First-principles data

crystal & symmetry & system & functional & remark & result \\
\hline
Ti$_{6}$Ga$_{2}$O & No. 225 & (100) surface plane, terminated by Ti$_{4}$O over Ti$_{2}$Ga$_{2}$, from the bulk band edges & HSE06 & - & surface ionisation energy 4.23 eV \\
NbSe2Cl2 & P-1 & Se vacancy, site 2i at 0.27 0.45 0.15, in the growth that favours it most & r²SCAN+rVV10 with HSE06 band edges & further charges may be stable & formation energy (charge 0, Fermi level at VBM) 0.26 eV \\
Ba4HfO6 & R-3c & at 300 K & r2SCAN & - & cubic anharmonic force as a percentage of the harmonic force at classical thermal displacements 17; four-phonon scattering as a percentage of all scattering of heat-carrying phonons 8; wave-like tunneling share of κ$_{L}$ in percent 16 \\
ZnBeTe$_{2}$ & No. 31 & - & GW (G0W0 from r²SCAN) & - & calculated smallest direct band-gap energy E$_{g}$,dir 3.02 eV; QP weight at the VBM 0.79; quasi-particle pole strength at the conduction band bottom 0.81; calculated band gap including spin-orbit coupling 2.77 eV; calculated SOC-corrected minimum direct gap 2.77 eV \\
Zr$_{2}$Ni$_{3}$Pt$_{3}$ & No. 47 & - & r2SCAN & - & 4d-projected local density of states at the Fermi level per eV per zirconium atom 0.22; 3d-projected local density of states at the Fermi level per eV per nickel atom 0.24; 5d-projected local density of states at the Fermi level per eV per platinum atom 0.038 \\
Au4InGeSb2 & Fmmm & - & r2SCAN & - & elastic constant C$_{44}$ 0.2 GPa; elastic constant C$_{55}$ 0.1 GPa; elastic constant C$_{66}$ 58.0 GPa \\
Na$_{3}$Mn$_{2}$TaS$_{6}$ & No. 12 & - & r2SCAN & - & m$_{e}$*[100] 0.72 mₑ; electron effective mass along b 0.84 mₑ; effective electron mass along c* 4.1 mₑ \\
Mg$_{4}$Se$_{3}$S & No. 160 & mobile holes (h⁺) & HSE06 with spin–orbit coupling & - & absolute Seebeck coefficient S(T = 300 K) at doping level N = 1e+18 cm⁻³ 500 μV/K; absolute Seebeck coefficient S(T = 300 K) at doping level N = 1e+19 cm⁻³ 304 μV/K; absolute Seebeck coefficient S(T = 300 K) at doping level N = 1e+20 cm⁻³ 129 μV/K; absolute Seebeck coefficient S(T = 300 K) at doping level N = 1e+21 cm⁻³ 72 μV/K \\
LaCoIrGe$_{2}$ & No. 119 & - & WC & - & density of states within about 0.2 eV of the Fermi energy 0.571 states/eV per atom \\
orthorhombic Mn$_2$O$_5$Y (010) surface & Pbam, #55 & terminated by 2 O, with Y beneath & r²SCAN+U & - & atom-projected moment m of the Mn atoms closest to the surface 3.66 μB \\
MgHgTe$_{2}$ & No. 160 & - & r²SCAN with spin–orbit coupling & The undoped crystal's own electrons and holes change the coefficient by 10 μV/K or more up to 10¹⁸ per cm³ at 600 K and up to 10¹⁹ at 900 K, and the second set's often at heavier doping and lower temperature too. Those values, of which some even have their sign reversed, hang on the gap, and on giving electrons and holes the same relaxation time. r2SCAN usually makes a gap too narrow. HSE06 gives these bands a gap of 0.74 eV & undoped conductivity σ divided by scattering time τ at 300 K 0.00028 ×10¹⁸ per Ω m s; undoped conductivity σ divided by scattering time τ at 600 K 0.047 ×10¹⁸ per Ω m s; undoped conductivity σ divided by scattering time τ at 900 K 0.33 ×10¹⁸ per Ω m s \\
β-NaFeO2-type MgSiN$_{2}$ & - & (210) surface plane & r2SCAN & - & surface energy 2.25 J m-2 \\
Ba$_{8}$AuO$_{2}$ & No. 12 & - & r²SCAN+rVV10 & - & ΔE$_{hull}$ 24 meV atom⁻¹; cohesive energy 3.64 eV per atom; volumetric mass density 3.95 g/cm3; ΔE$_{f}$ with SOC -1.151 eV per atom \\
I-42d CdSnAs2(110) on P-4m2 CdZnTe2(112) [zincblende (110)], fit 2 & - & - & r²SCAN+rVV10 & not checked against measurements & valence band offset ΔE$_{v}$ (positive if lower in CdZnTe$_{2}$) 0.02 eV; conduction band offset ΔE$_{c}$ (positive if lower in CdZnTe$_{2}$) -1.10 eV \\
BaSr$_{2}$AlO$_{4}$F & No. 140 & - & r2SCAN & - & average frequency weighted by the Ba partial VDOS 104 cm⁻¹; average frequency weighted by the Sr partial VDOS 151 cm⁻¹; average frequency weighted by the Al partial VDOS 480 cm⁻¹; average frequency weighted by the O partial VDOS 377 cm⁻¹; average frequency weighted by the F partial VDOS 253 cm⁻¹ \\
gamma-SnF$_{2}$ & - & - & r²SCAN+rVV10 & - & ¹¹⁹Sn QS 1.78 mm/s \\
Ti$_{5}$Nb$_{5}$Mo$_{2}$ & No. 12 & - & r2SCAN & - & average Bader volume of Ti 12.5 Å^3; average Bader volume of Nb 20.6 Å^3; average Bader volume of Mo 20.4 Å^3 \\
MgYPt$_{2}$ & No. 225 & - & HISS & - & bulk modulus 115 GPa \\
TiW$_{3}$S$_{5}$Te$_{3}$ & No. 156 & - & rVV10 & - & bulk modulus 49 GPa \\
HfZrO4 & Pc & vacancy of O next to interstitial H, an ordered alloy & PBE0 & the atom fills the vacancy & (3+/1+) transition level above the valence band 2.84 eV; (1+/1-) transition level above the valence band 5.30 eV \\
La$_{4}$RuCu & No. 15 & - & r2SCAN & - & average Bader volume of La 29.2 Å^3; average Bader volume of Ru 34.2 Å^3; average Bader volume of Cu 32.3 Å^3 \\
Li3V(HPO4)(PO4)(OH) & C2/m & - & r²SCAN+U & - & magnetic moment at the V site 1.55 μB \\
VMoFe$_{2}$ & No. 123 & - & r2SCAN & - & CIELAB lightness 77; a* value 4; CIE 1976 b* coordinate 0.00; CIELAB chroma C* 4 \\
Al$_{3}$NO$_{3}$ glass & - & Ni at the Al position, site-averaged & HSE06 & this method missed its lab check in oxides; a learned potential made the glass & vertical transition level (0 → -1) relative to the valence band maximum 2.61 eV; vertical charge transition level below the CBM, charge 0 to -1 1.94 eV; vertical transition level (-1 → 0) relative to the valence band maximum 0.71 eV; vertical charge transition level below the CBM, charge -1 to 0 3.99 eV; vertical transition level (-2 → -1) relative to the valence band maximum 2.97 eV; vertical charge transition level below the CBM, charge -2 to -1 1.60 eV \\
Al2Sn2O5 & P21 & - & r²SCAN+rVV10 & - & volumetric mass density 5.34 g/cm3; E$_{hull}$ (compound itself excluded from the hull) 39 meV atom⁻¹; cohesive energy 5.67 eV per atom \\
Cs$_{3}$WH$_{8}$ & No. 121 & - & r2SCAN & - & m$_{e}$* (∥ ab) 2.2 mₑ; electron effective mass along the c axis 2.1 mₑ \\
double perovskite Ca$_{2}$ScNbO$_{6}$ & - & for T = 300 K & r2SCAN & - & phonon thermal conductivity along the a axis 5.0 W/m·K; lattice thermal conductivity along [010] 4.7 W/m·K; κ$_{ph}$ ∥ c 5.2 W/m·K \\
SrZn$_{2}$AlGe & No. 44 & - & r2SCAN & - & reflectivity (450 nm) 58 %; reflectivity (550 nm) 51 %; reflectivity (633 nm) 46 %; reflectivity (650 nm) 46 % \\
AgAuInAlS2Se2 & C2 & - & PBEsol & - & highest Gamma-point phonon wavenumber of the calculated cell 392.5 cm⁻¹ \\
NbRhGe & No. 216 & uniaxial ε_[110] = +1.5%, ε$_{⊥}$ = 0 & PBEsol & - & lowest q = 0 optical phonon frequency ν$_{opt}$ (minus sign if imaginary) 193.8 cm⁻¹ \\
3R β-CuSCN & - & native Cu interstitial & HSE06 & - & (2-/3-) triple acceptor level above the valence band 3.33 eV; (2-/3-) triple acceptor level below the conduction band 0.10 eV \\
cadmium (0001) on V-terminated SrVO$_{3}$ (001) (cubic perovskite structure) & - & - & r²SCAN+rVV10 & - & separation work 0.76 J m-2; work of adhesion (capped at twice the metal surface energy) 0.76 J m-2; interfacial distance 2.61 Å \\